Simulation summary

CaAl2 in I4/mmm; PBE; volume of the conventional unit cell: 134.8 Å³; number of formula units Z: 2